DFT results

| compound | symmetry | case | theory | remark | result |
|---|---|---|---|---|---|
| CH3NH3SnCl3 | No. 6 | - | r²SCAN+rVV10 | - | mean Bader basin volume (N) 13.1 Å³; mean Bader basin volume (H) 5.1 Å³; mean Bader basin volume (Sn) 23.4 Å³; mean Bader basin volume (C) 10.3 Å³; mean Bader basin volume (Cl) 33.1 Å³ |
| Sr2RuGa | No. 160 | -1.5% biaxial strain in the (0001) plane | PBEsol | - | volume 31.1 Å³/atom |
| ScH2 on Si(001) | - | - | r²SCAN | - | interface energy 0.82 J/m² |
| Bi2O2(SeO4) | No. 68 | point defect Sn_Bi, in equilibrium with the phases into which the crystal would decompose | r²SCAN with HSE06 band edges | further charges may be stable | formation energy with Fermi level in mid gap 2.35 eV |
| ordered Al0.6Ga0.4As | No. 160 | - | GFN1-xTB (tight binding) | - | bulk modulus 62 GPa |
| beta-Mg3As2 | P-3m1 | - | r²SCAN | - | highest phonon frequency 355 cm-1; highest longitudinal phonon frequency at gamma 327 cm-1; mean phonon frequency 187 cm-1; Debye temperature of the mean phonon frequency 359 K; widest phonon gap 0 cm-1; zero point energy 34.8 meV/atom |
| Co2TaAl | Fm-3m | - | r²SCAN | - | mean Bader charge (Co) -1.38 e; mean Bader charge (Ta) 1.06 e; mean Bader charge (Al) 1.70 e |
| Ag3VSe4 | No. 215 | - | r²SCAN+rVV10 | - | elastic constant (C11) 45.0 GPa; elastic constant (C12) 13.6 GPa; elastic constant (C44) 4.5 GPa |
| Cs3RbZn2Ge2 | Pm | - | r²SCAN | - | quadrupole coupling size (Zn) 41.4 MHz; highest NQR line (Zn) 12.2 MHz |
| BaAu2Te2 | I41/amd | electrons | HSE06 + spin-orbit coupling | - | Seebeck coefficient at 900 K (doping 1e+18 per cm³) -574 μV/K; Seebeck coefficient at 900 K (doping 1e+19 per cm³) -377 μV/K; Seebeck coefficient at 900 K (doping 1e+20 per cm³) -189 μV/K |
| Ba4Zr3O10 | I4/mmm | - | r²SCAN | - | volume 15.7 Å³/atom |
| Ag2MgTiSe4 | No. 82 | - | r²SCAN + spin-orbit coupling | The undoped crystal's own electrons and holes change the coefficient by 10 μV/K or more up to 10¹⁸ per cm³ at 900 K, and the second set's often at heavier doping and lower temperature too. Those values hang on the gap, and on giving electrons and holes the same relaxation time. r2SCAN usually makes a gap too narrow. HSE06 gives these bands a gap of 2.02 eV | undoped Seebeck coefficient (a, 600 K) -10 μV/K; undoped Seebeck coefficient (a, 900 K) -35 μV/K; undoped Seebeck coefficient (c, 600 K) 226 μV/K; undoped Seebeck coefficient (c, 900 K) 22 μV/K |